Calculated properties

[r2SCAN] Rb₆BaI₈ [Fm3̄m, #225]: theoretical band gap = 4.60 eV